1. M'-LuTaO4 in P2/c, interstitial O, in the growth that favours it most: r2SCAN with HSE06 band edges formation energy ΔE_f with the Fermi level at the center of the bandgap 2.08 eV
2. WCo3 in #187, Mn as a dilute alloying solute: DFT (r2SCAN) (remark: it replaces W; Another defect let the crystal relax to a form that is 4 meV per atom lower, so the crystal may be unstable, though in a metal so small a gain may come from the sampling of k-points; with a chemical potential of 0.0 eV for the replaced atom) heat of solution with respect to the pure elemental solute -0.91 eV
3. Mg6ZnAl in P-6m2: DFT (r2SCAN) unscreened plasma energy of the conduction electrons 6.14 eV, minimum unscreened ħω_p over polarizations 5.99 eV, lowest volume plasmon energy E_p 11.81 eV, plasmonic quality factor −ε_1/ε_2 at 633 nm 1.9, percentage of solar radiation absorbed by an opaque slab 14 %, T_lum (film thickness 10 nm) 17 %
4. La2SiO5(10-1) (P21/c) grown on ZnTiO3(10-14) (R-3): r2SCAN+rVV10 with HSE06 band edges valence-band offset (film minus the substrate) 0.02 eV, conduction-band offset (film minus the substrate) 1.50 eV
5. PrTeCl in #129, n-type conduction: r2SCAN with spin–orbit coupling (remark: The undoped crystal's own electrons and holes change the coefficient by 10 μV/K or more up to 10¹⁸ per cm³ at 600 K and up to 10¹⁹ at 900 K, and the second set's often at heavier doping and lower temperature too. Those values hang on the gap, and on giving electrons and holes the same relaxation time. r2SCAN usually makes a gap too narrow. In the DFT code and without spin-orbit coupling, HSE06 gives these bands a gap of 1.01 eV) S (300 K, doping 1e+18 cm⁻³) -382 μV/K, S (300 K, doping 1e+19 cm⁻³) -193 μV/K, S (300 K, doping 1e+20 cm⁻³) -58 μV/K
6. Mn2Ru3Pt2Ni3 in #123: DFT (PBEsol) ΔH_f 0.1 eV per atom
7. YRuRhGe2 in #119: DFT (r2SCAN) calculated band gap 0.0 eV
8. LaCuTeSe in #14, (112) surface plane, La2CuTeSe termination above Se, from the bulk band edges: r2SCAN+rVV10 E_vac − E_VBM 4.3 eV
9. Ag2BeSiTe4 in #82: HSE06 with spin-orbit coupling difference between the direct and fundamental band gaps (HSE06+SOC) 0.15 eV, HSE06 energy gap without minus with spin-orbit interaction 0.20 eV
10. Ti2Rh5Sn in Pbam: DFT (r2SCAN) density of states at the Fermi energy including spin-orbit interaction 0.38 per eV per atom
11. La3YNi2 in #12: DFT (r2SCAN) magnetic moment 0.1 μ_B/atom
12. AgCu2PS4 in #31: DFT (r2SCAN) calculated band gap 1.5 eV
13. SiP2O7 in #14: DFT (r2SCAN) avg. Bader charge (Si) 3.39 e, avg. Bader charge (P) 3.95 e, avg. Bader charge (O) -1.61 e
14. Nb2Co2AlSb in #122: DFT (r2SCAN) max. polar LO freq. 350 1/cm
15. BaAu2GaSi in #129, neutral Ba vacancy, 30-atom host supercell: hybrid DFT (HSE06) density of states within about 0.4 eV of the Fermi energy 0.416 states/eV per atom
16. Sc2MgHfAs4 in #10: DFT (r2SCAN) elastic constant C44 67.2 GPa, elastic constant C55 65.0 GPa, elastic constant C66 60.3 GPa, elastic constant C15 -14.9 GPa, elastic constant C25 15.2 GPa, elastic constant C35 -1.0 GPa